First-principles data

γ-SnF2 [P41212, tetragonal] / optB86b-vdW / unit-cell volume (12 atoms): 213.6 Å³
Y3Ni5Al19 [Cmcm, orthorhombic] / r2SCAN meta-GGA / volume of the unit cell (Z = 4): 1730 Å³